{"compound": "Na2CaMnF6", "space_group": "R3, no. 146", "method": "r2SCAN+U", "on-site magnetic moment m_Mn [Bohr magnetons]": 4.26}
{"compound": "Sr2CoO4", "space_group": "Cmce, no. 64", "method": "r2SCAN+U", "on-site magnetic moment m_Co [Bohr magnetons]": 2.34}
{"compound": "Cs2PuCl6", "space_group": "P-3m1", "method": "r2SCAN+U", "on-site magnetic moment m_Pu [Bohr magnetons]": 3.86}
{"compound": "Ba2CoMnAl2F14", "space_group": "C2/c, no. 15", "method": "r2SCAN+U", "on-site magnetic moment m_Co [Bohr magnetons]": -2.64, "on-site magnetic moment m_Mn [Bohr magnetons]": 4.24}
{"compound": "NaCaVF6", "space_group": "P42nm", "method": "r2SCAN+U", "on-site magnetic moment m_V [Bohr magnetons]": 1.54}